Calculated properties

Ir5NbW4 (#123); DFT-r2SCAN; minimum tungsten–iridium bond distance d_min 2.72 Å; first-neighbor distance r(Nb–Nb) 2.78 Å